Simulation summary

compound & space group & theory & bulk modulus in the Reuss approximation at T = 300 K from the r2SCAN meta-GGA [GPa] & observed \\
\hline
Mg$_3$IrO$_6$ & R$\bar{3}$ & r2SCAN, Reuss's bound at 300 K & 136.4 & - \\
rocksalt HfN & Fm$\bar{3}$m & r2SCAN, Reuss's bound at 300 K & 272.7 & bulk modulus = 306 GPa (rock salt, from single-crystal elastic constants) \\